Simulation summary

crystal, symmetry, theory, elastic Debye temperature [K]
Be4TiZr, "Immm, #71", HISS, 768.6